tetragonal Ca5As3F in No. 140 by HSE06 with spin–orbit coupling -> intrinsic S at 900 K -61 μV K⁻¹
orthorhombic Sr2MgBi2 in No. 36 by HSE06 with spin–orbit coupling -> intrinsic S at 300 K -539 μV K⁻¹, intrinsic S at 600 K -247 μV K⁻¹, intrinsic S at 900 K -155 μV K⁻¹
cubic CuSc5S8 in No. 216 by r2SCAN with spin–orbit coupling (remark: The undoped crystal's own electrons and holes change the coefficient by 10 μV/K or more up to 10¹⁸ per cm³ at 900 K, and the second set's often at heavier doping and lower temperature too. Those values hang on the gap, and on giving electrons and holes the same relaxation time. r2SCAN usually makes a gap too narrow. HSE06 gives these bands a gap of 2.09 eV) -> intrinsic S at 600 K -743 μV K⁻¹, intrinsic S at 900 K -558 μV K⁻¹
cubic In3GaP4 in No. 215 by r2SCAN with spin–orbit coupling -> intrinsic S at 900 K -392 μV K⁻¹
monoclinic Sr2Cu2S3 in No. 12 by r2SCAN with spin–orbit coupling (remark: The undoped crystal's own electrons and holes change the coefficient by 10 μV/K or more up to 10¹⁸ per cm³ at 900 K, and the second set's often at heavier doping and lower temperature too. Those values hang on the gap, and on giving electrons and holes the same relaxation time. r2SCAN usually makes a gap too narrow. HSE06 gives these bands a gap of 1.84 eV) -> intrinsic S at 600 K -454 μV K⁻¹, intrinsic S at 900 K -323 μV K⁻¹
kesterite-type copper magnesium tin selenide by r2SCAN with spin–orbit coupling (remark: The undoped crystal's own electrons and holes change the coefficient by 10 μV/K or more up to 10¹⁸ per cm³ at 300 K, up to 10¹⁹ at 600 K and up to 10²⁰ at 900 K, and the second set's often at heavier doping and lower temperature too. Those values, of which some even have their sign reversed, hang on the gap, and on giving electrons and holes the same relaxation time. r2SCAN usually makes a gap too narrow. HSE06 gives these bands a gap of 0.93 eV) -> Seebeck coefficient Sa of the undoped material at 300 K -329 μV K⁻¹, Seebeck coefficient Sa of the undoped material at 600 K -167 μV K⁻¹, Seebeck coefficient Sa of the undoped material at 900 K -141 μV K⁻¹, intrinsic Seebeck coefficient along the c axis at 300 K -312 μV K⁻¹, intrinsic Seebeck coefficient along the c axis at 600 K -147 μV K⁻¹, intrinsic Seebeck coefficient along the c axis at 900 K -91 μV K⁻¹
AgZnGaTe3 in Cm by r2SCAN with spin–orbit coupling (remark: The undoped crystal's own electrons and holes change the coefficient by 10 μV/K or more up to 10¹⁸ per cm³ at 600 K and up to 10¹⁹ at 900 K, and the second set's often at heavier doping and lower temperature too. Those values, of which some even have their sign reversed, hang on the gap, and on giving electrons and holes the same relaxation time. r2SCAN usually makes a gap too narrow. HSE06 gives these bands a gap of 0.83 eV) -> thermoelectric power of the undoped crystal along its least conducting principal axis at 300 K -732 μV K⁻¹, thermoelectric power of the undoped crystal along its least conducting principal axis at 600 K -452 μV K⁻¹, thermoelectric power of the undoped crystal along its least conducting principal axis at 900 K -338 μV K⁻¹
orthorhombic HgCd2Te3 in No. 36 by HSE06 with spin–orbit coupling -> intrinsic S at 600 K -504 μV K⁻¹, intrinsic S at 900 K -332 μV K⁻¹
monoclinic Re2SbO6 in No. 15 by r2SCAN with spin–orbit coupling (remark: The undoped crystal's own electrons and holes change the coefficient by 10 μV/K or more up to 10²¹ per cm³ at 300 K, up to 10²¹ at 600 K and up to 10²¹ at 900 K, and the second set's often at heavier doping and lower temperature too. Those values, of which some even have their sign reversed, hang on the overlap, and on giving electrons and holes the same relaxation time. r2SCAN can close a real gap. HSE06 gives these bands no gap) -> thermoelectric power of the undoped crystal along its least conducting principal axis at 300 K -2 μV K⁻¹, thermoelectric power of the undoped crystal along its least conducting principal axis at 600 K 2 μV K⁻¹, thermoelectric power of the undoped crystal along its least conducting principal axis at 900 K 6 μV K⁻¹
Sn5Se7 in C2/m by r2SCAN with spin–orbit coupling (remark: The undoped crystal's own electrons and holes change the coefficient by 10 μV/K or more up to 10²⁰ per cm³ at 300 K, up to 10²¹ at 600 K and up to 10²¹ at 900 K, and the second set's often at heavier doping and lower temperature too. Those values, of which some even have their sign reversed, hang on the overlap, and on giving electrons and holes the same relaxation time. r2SCAN can close a real gap. HSE06 gives these bands no gap) -> undoped thermopower at 300 K with ∇T along the direction of best electrical conduction 4 μV K⁻¹, undoped thermopower at 600 K with ∇T along the direction of best electrical conduction 20 μV K⁻¹, undoped thermopower at 900 K with ∇T along the direction of best electrical conduction 27 μV K⁻¹
cubic Mg2Si (dimagnesium silicide) in No. 225 by r2SCAN with spin–orbit coupling (remark: The undoped crystal's own electrons and holes change the coefficient by 10 μV/K or more up to 10¹⁹ per cm³ at 600 K and up to 10¹⁹ at 900 K, and the second set's often at heavier doping and lower temperature too. Those values, of which some even have their sign reversed, hang on the gap, and on giving electrons and holes the same relaxation time. r2SCAN usually makes a gap too narrow. HSE06 gives these bands a gap of 0.55 eV) -> intrinsic S at 300 K -99 μV K⁻¹, intrinsic S at 600 K -30 μV K⁻¹, intrinsic S at 900 K -23 μV K⁻¹
tetragonal Zr2Pd2AlSb in No. 122 by r2SCAN with spin–orbit coupling (remark: The undoped crystal's own electrons and holes change the coefficient by 10 μV/K or more up to 10¹⁹ per cm³ at 600 K and up to 10²⁰ at 900 K, and the second set's often at heavier doping and lower temperature too. Those values, of which some even have their sign reversed, hang on the gap, and on giving electrons and holes the same relaxation time. HSE06 gives these bands a gap of 0.79 eV) -> intrinsic S at 600 K -304 μV K⁻¹, intrinsic S at 900 K -242 μV K⁻¹
monoclinic Sn4SeS3 in No. 6 by r2SCAN with spin–orbit coupling (remark: The undoped crystal's own electrons and holes change the coefficient by 10 μV/K or more up to 10¹⁸ per cm³ at 900 K, and the second set's often at heavier doping and lower temperature too. Those values hang on the gap, and on giving electrons and holes the same relaxation time. r2SCAN usually makes a gap too narrow. HSE06 gives these bands a gap of 0.99 eV) -> intrinsic S at 600 K -256 μV K⁻¹, intrinsic S at 900 K -194 μV K⁻¹
rhombohedral Bi2Ge3S6 in No. 160 by HSE06 with spin–orbit coupling -> Seebeck coefficient Sa of the undoped material at 300 K -16 μV K⁻¹, Seebeck coefficient Sa of the undoped material at 600 K -21 μV K⁻¹, Seebeck coefficient Sa of the undoped material at 900 K -24 μV K⁻¹
trigonal In2Se3 (indium sesquiselenide) in No. 164 by HSE06 with spin–orbit coupling -> Seebeck coefficient Sa of the undoped material at 600 K -404 μV K⁻¹, Seebeck coefficient Sa of the undoped material at 900 K -280 μV K⁻¹, intrinsic Seebeck coefficient along the c axis at 600 K 50 μV K⁻¹, intrinsic Seebeck coefficient along the c axis at 900 K 31 μV K⁻¹
Cu2HgSnSe2S2 in Fmm2 by r2SCAN with spin–orbit coupling (remark: The undoped crystal's own electrons and holes change the coefficient by 10 μV/K or more up to 10¹⁹ per cm³ at 300 K, up to 10²⁰ at 600 K and up to 10²⁰ at 900 K, and the second set's often at heavier doping and lower temperature too. Those values, of which some even have their sign reversed, hang on the gap, and on giving electrons and holes the same relaxation time. r2SCAN usually makes a gap too narrow. HSE06 gives these bands a gap of 0.54 eV) -> intrinsic Seebeck coefficient along the c axis at 300 K -106 μV K⁻¹, intrinsic Seebeck coefficient along the c axis at 600 K -74 μV K⁻¹, intrinsic Seebeck coefficient along the c axis at 900 K -76 μV K⁻¹
hexagonal NaNbS2 in No. 194 by r2SCAN with spin–orbit coupling (remark: The undoped crystal's own electrons and holes change the coefficient by 10 μV/K or more up to 10¹⁹ per cm³ at 900 K, and the second set's often at heavier doping and lower temperature too. Those values hang on the gap, and on giving electrons and holes the same relaxation time. r2SCAN usually makes a gap too narrow. HSE06 gives these bands a gap of 1.12 eV) -> Seebeck coefficient Sa of the undoped material at 600 K -24 μV K⁻¹
tetragonal Ti2GeO6 in No. 136 by r2SCAN with spin–orbit coupling -> intrinsic S at 900 K -134 μV K⁻¹
LaCuMgSe3 in P21/m by r2SCAN with spin–orbit coupling (remark: The undoped crystal's own electrons and holes change the coefficient by 10 μV/K or more up to 10¹⁸ per cm³ at 900 K, and the second set's often at heavier doping and lower temperature too. Those values hang on the gap, and on giving electrons and holes the same relaxation time. r2SCAN usually makes a gap too narrow. HSE06 gives these bands a gap of 1.49 eV) -> undoped thermopower at 600 K with ∇T along the direction of best electrical conduction 67 μV K⁻¹, undoped thermopower at 900 K with ∇T along the direction of best electrical conduction 9 μV K⁻¹, undoped Seebeck coefficient along the second-best conducting direction at 600 K -821 μV K⁻¹, undoped Seebeck coefficient along the second-best conducting direction at 900 K -596 μV K⁻¹, thermoelectric power of the undoped crystal along its least conducting principal axis at 600 K -884 μV K⁻¹, thermoelectric power of the undoped crystal along its least conducting principal axis at 900 K -576 μV K⁻¹
monoclinic Na2PdP2O7 in No. 15 by r2SCAN with spin–orbit coupling (remark: The holes are so heavy that they may hop rather than move in bands, which the calculation assumes) -> undoped thermopower at 900 K with ∇T along the direction of best electrical conduction 125 μV K⁻¹, undoped Seebeck coefficient along the second-best conducting direction at 900 K -1075 μV K⁻¹, thermoelectric power of the undoped crystal along its least conducting principal axis at 900 K -990 μV K⁻¹
monoclinic Bi4Te5Se in No. 12 by r2SCAN with spin–orbit coupling (remark: The undoped crystal's own electrons and holes change the coefficient by 10 μV/K or more up to 10²¹ per cm³ at 300 K, up to 10²¹ at 600 K and up to 10²¹ at 900 K, and the second set's often at heavier doping and lower temperature too. Those values, of which some even have their sign reversed, hang on the overlap, and on giving electrons and holes the same relaxation time. r2SCAN can close a real gap. HSE06 gives these bands no gap) -> thermoelectric power of the undoped crystal along its least conducting principal axis at 300 K 49 μV K⁻¹, thermoelectric power of the undoped crystal along its least conducting principal axis at 600 K 76 μV K⁻¹, thermoelectric power of the undoped crystal along its least conducting principal axis at 900 K 66 μV K⁻¹
triclinic SiAsS in No. 2 by r2SCAN with spin–orbit coupling -> intrinsic S at 900 K -209 μV K⁻¹
trigonal InGeSe3 in No. 162 by HSE06 with spin–orbit coupling -> intrinsic S at 900 K -527 μV K⁻¹
monoclinic AuO in No. 15 by r2SCAN with spin–orbit coupling (remark: The undoped crystal's own electrons and holes change the coefficient by 10 μV/K or more up to 10²⁰ per cm³ at 300 K, up to 10²¹ at 600 K and up to 10²¹ at 900 K, and the second set's often at heavier doping and lower temperature too. Those values, of which some even have their sign reversed, hang on the overlap, and on giving electrons and holes the same relaxation time. r2SCAN can close a real gap. HSE06 gives these bands a gap of 0.08 eV) -> thermoelectric power of the undoped crystal along its least conducting principal axis at 300 K -17 μV K⁻¹, thermoelectric power of the undoped crystal along its least conducting principal axis at 600 K -31 μV K⁻¹, thermoelectric power of the undoped crystal along its least conducting principal axis at 900 K -50 μV K⁻¹